Calculated properties

[vdW-DF-cx] Ba2MoCuN [P4/mmm]: unit cell volume (Z = 1) = 126.9 Å³, volume per atom = 25.37 Å³
[LDA] AgCu2Ti [F-43m]: unit cell volume = 216.9 Å³, number of formula units Z = 4
[HSE06] Cs2ZnGeCl6 [Fm-3m]: unit cell volume (40 atoms) = 1107 Å³
[r2SCAN] CaCo6Sb4 [P-6m2]: unit cell volume = 180.7 Å³, number of atoms in the cell = 11
[r2SCAN] Ac5Pd2O12 [C2/m]: unit cell volume (Z = 2) = 633.8 Å³
[PBEsol] Zn7S4Se3 [R3m]: unit cell volume (hexagonal axes, 42 atoms) = 863.8 Å³, volume per atom = 20.57 Å³
[r²SCAN+rVV10] BiSi2Se6 [P63/mcm]: unit cell volume (Z = 2) = 475.7 Å³
[HSE06] Ti4Rh4As3P [Pm]: unit cell volume = 172.7 Å³, number of atoms in the cell = 12, volume per atom = 14.39 Å³
[r²SCAN+U] CsCuVF6 [C2/c]: unit cell volume (36 atoms) = 562.3 Å³
[PET-OMat-S (machine-learned potential)] Fe4Pt2NiPdB4 [Amm2]: unit cell volume = 249.0 Å³, number of formula units Z = 2
[r2SCAN] Ca4LaSbTe4 [Cmcm]: unit cell volume = 1331 Å³, number of atoms in the cell = 40
[r2SCAN] RbCuHfSe2S [Cmcm]: unit cell volume = 576.2 Å³, number of formula units Z = 4
[r²SCAN+U] CeCdV2O8 [I-4m2]: unit cell volume (Z = 2) = 324.0 Å³
[rigid-ion Morse (force field)] ordered Mg0.5Zn0.5Al2O4 [F-43m]: unit cell volume (56 atoms) = 523.9 Å³, volume per atom = 9.356 Å³
[HSE06] Zn6In2N [Fm-3m]: unit cell volume (36 atoms) = 583.5 Å³
[PBE] Bi2FeAlO6 [R3]: unit cell volume (hexagonal axes, Z = 3) = 369.9 Å³